According to r²SCAN, monoclinic GaPO4 (Cc, No. 9) has a bulk over shear modulus of 2.17, a longitudinal sound speed of 4.36 km/s, a transverse sound speed of 2.33 km/s, a mean sound speed of 2.60 km/s, a Debye temperature of 327 K and a minimum lattice thermal conductivity of 0.89 W/(m K).
According to r²SCAN, tetragonal AgCaSeF (P4/nmm, No. 129) has a bulk over shear modulus of 2.14, a longitudinal sound speed of 4.40 km/s, a transverse sound speed of 2.36 km/s, a mean sound speed of 2.64 km/s, a Debye temperature of 298 K and a minimum lattice thermal conductivity of 0.73 W/(m K).
According to r²SCAN+rVV10, C18H15FO (Pc) has a bulk over shear modulus of 2.63, a longitudinal sound speed of 3.69 km/s, a transverse sound speed of 1.85 km/s, a mean sound speed of 2.08 km/s, a Debye temperature of 296 K and a minimum lattice thermal conductivity of 0.94 W/(m K).
At the r²SCAN level, parawollastonite (CaSiO3) (P21/c) shows a bulk over shear modulus of 2.02, a longitudinal sound speed of 7.66 km/s, a transverse sound speed of 4.18 km/s, a mean sound speed of 4.66 km/s, a Debye temperature of 586 K and a minimum lattice thermal conductivity of 1.6 W/(m K). Measurements on CaSiO3 (wollastonite, P-1) find a longitudinal speed of sound of 7.48 km/s, a transverse speed of sound of 4.26 km/s and a Debye temperature of 594 K (from elastic constants).